Calculated properties

crystal  symmetry  case  functional  remark  result
RbAcSe2O6  Cc  -  r²SCAN  -  convex hull distance ΔE_hull 6 meV atom⁻¹; atomization energy per atom 4.56 eV per atom; density 4.93 g/cm3; formation energy with SOC -1.921 eV per atom
TiTa2Sb  P42/mmc  -  HSE06  -  lowest zone-center optical phonon frequency (negative if imaginary) 23.94 1/cm
ScPt(110) [Pm-3m]/SnO2(110) [P42/mnm] interface, lattice match 3  -  -  r2SCAN+rVV10  this method failed a lab check: work of separation  work of separation 2.42 J m-2
Au2Pt5Hf  I4/mmm  -  r²SCAN  -  shear modulus 62.1 GPa; Young's modulus 170 GPa; lateral contraction ratio ν 0.37; density 19.7 g/cm3; K 214 GPa; universal anisotropy index A^U 0.54
HfTlPS5  P-1  -  r2SCAN+rVV10 shifted to the HSE06 gap  -  direct absorption onset at α = 1 μm⁻¹ 3.05 eV; theoretical offset of the absorption onset above the band gap 0.36 eV; direct absorption onset at α = 10 μm⁻¹ 3.34 eV; α_direct at λ = 589 nm 0.00 per μm; ideal solar cell efficiency for a 0.5 μm thick absorber with direct absorption only 3.7 %
GdIn2O4  P21/m  -  r²SCAN  the magnetic order is undecided  highest magnetic moment on any atom 6.86 Bohr magnetons; Js 0.00 T; spin polarization ratio at the Fermi energy (absolute value) 0.00 %; energy by which FM order is favored over the best competing order -4 meV per magnetic atom
zincblende Ge0.5Si0.5  -  -  r2SCAN+SOC  The undoped crystal's own electrons and holes change the coefficient by 10 μV/K or more up to 10¹⁹ per cm³ at 900 K, and the second set's often at heavier doping and lower temperature too. Those values hang on the gap, and on giving electrons and holes the same relaxation time. r2SCAN usually makes a gap too narrow. HSE06 gives these bands a gap of 1.04 eV  intrinsic σ/τ at 600 K 0.0099 ×10¹⁸ per Ω m s; intrinsic σ/τ at 900 K 0.19 ×10¹⁸ per Ω m s
C19H14O2  P-1  -  HSE06  -  theoretical energy gap 4.28 eV
SnRh2U2  P4/mbm  -  r²SCAN  -  mean net atomic charge of U from Bader analysis 1.39 e; mean net atomic charge of Rh from Bader analysis -1.20 e; mean net atomic charge of Sn from Bader analysis -0.37 e
Nb3ZnN  Cmcm  -  r²SCAN  -  real part of the dielectric constant at a wavelength of 633 nm 3.6; ε2 at 633 nm 27
Au2SrO4  I41/a  temperature: 300, mass of: O, mass: 49.6  Boltzmann equation in r2SCAN, with O's mass set to 49.6  -  average lattice thermal conductivity at 300 K (BTE, r2SCAN) with the atomic mass of one element changed 8.37 W m⁻¹ K⁻¹; lattice thermal conductivity along the most conductive direction at 300 K (BTE, r2SCAN, atomic mass of one element changed) 9.34 W m⁻¹ K⁻¹; r2SCAN BTE phonon thermal conductivity κph in the direction of poorest heat conduction at 300 K, with one element assigned a different mass 7.88 W m⁻¹ K⁻¹; ratio of maximum to minimum directional lattice thermal conductivity at 300 K from the Boltzmann transport equation with r2SCAN and an altered atomic mass for one element 1.18; κ_lat (avg., isotopically pure, 300 K, r2SCAN-BTE, mass of one element modified) 8.38 W m⁻¹ K⁻¹; mean phonon Γ/ω at 300 K (r2SCAN BTE, atomic mass of one species altered) 1.01 %
Ni5Pt6P (001)  Immm  t_film = 5.7 Å  GGA-PBEsol  -  work function 5.35 eV